First-principles data

Rb2SnTeO6 (space group R3); r2SCAN meta-GGA; volume of the unit cell (hexagonal axes): 501.3 Å³; number of atoms in the cell: 30; volume per atom: 16.71 Å³
TaTiC2 (space group P-4m2); r2SCAN meta-GGA; volume of the unit cell: 54.17 Å³; number of atoms in the cell: 4
CdCl2-type Cl2Co (space group R-3m); MACE-MPA-0 (a learned potential that was trained on PBE), at its own relaxed structure and not DFT's; volume of the unit cell (hexagonal axes, 9 atoms): 215.4 Å³
CGeSi8Sn6 (space group Cm); PET-MAD-S 1.6 (machine-learned potential); volume of the unit cell: 760.2 Å³; number of atoms in the cell: 32
ClO3TeY3 (space group P4mm); r²SCAN+rVV10; volume of the unit cell (Z = 2): 301.9 Å³; volume per atom: 18.87 Å³
Cs3KHg2F8 (space group P-3m1); r2SCAN meta-GGA; volume of the unit cell (14 atoms): 317.0 Å³
IrPdNi2Si2Ge2 (space group Pm); DFT (PBEsol); volume of the unit cell (Z = 1): 110.3 Å³
Au4NiPdSn8 (space group C2/m); r2SCAN meta-GGA; volume of the unit cell (Z = 2): 631.2 Å³
alpha-SiZr; DFT (PBEsol); volume of the unit cell: 138.3 Å³; number of atoms in the cell: 8
HfZrS2Se2 (space group C2); PET-OMat-S (machine-learned potential); volume of the unit cell: 412.6 Å³; number of formula units Z: 2
Cd3H4O5 (space group P-3m1); r²SCAN+D3; volume of the unit cell (12 atoms): 125.4 Å³
As3SbSe2Y6 (space group C2); HSE06 hybrid DFT; volume of the unit cell (Z = 2): 601.9 Å³
Au2CSe (space group P1); r²SCAN+rVV10; volume of the unit cell (80 atoms): 1453 Å³
Cd3GeI8 (space group R-3m); vdW-DF-cx; volume of the unit cell (hexagonal axes, Z = 3): 1274 Å³; volume per atom: 35.38 Å³
IrSc2Zr6 (space group R-3); r2SCAN meta-GGA; volume of the unit cell (hexagonal axes, Z = 3): 600.8 Å³
Tl3(SeO4)2 (space group R-3m); r²SCAN+rVV10; volume of the unit cell (hexagonal axes, 39 atoms): 616.6 Å³; volume per atom: 15.81 Å³
Ge5STe4 (space group Cm); DFT-LDA; volume of the unit cell (20 atoms): 480.3 Å³; volume per atom: 24.01 Å³
chalcopyrite AgInSe2; DFT-LDA; volume of the unit cell: 426.9 Å³; number of atoms in the cell: 16
Al3BP4 (space group R3m); SevenNet-l3i5 (machine-learned potential); volume of the unit cell (hexagonal axes, Z = 3): 443.6 Å³; volume per atom: 18.48 Å³
CaPb (space group Pm-3m); DFT (PBE); volume of the unit cell: 61.74 Å³; number of formula units Z: 1
AlNi3Y4 (space group Pmm2); r2SCAN meta-GGA; volume of the unit cell (8 atoms): 170.0 Å³
Cu3MoN4 (space group Pmn2_1); DFT (PBEsol); volume of the unit cell: 174.3 Å³; number of atoms in the cell: 16; volume per atom: 10.90 Å³
HfO20Ti3Tl8 (space group Pm); HSE06 hybrid DFT; volume of the unit cell: 413.8 Å³; number of formula units Z: 1
Rh7Ti (space group Fm-3m); r²SCAN+SOC; volume of the unit cell: 442.0 Å³; number of formula units Z: 4; volume per atom: 13.81 Å³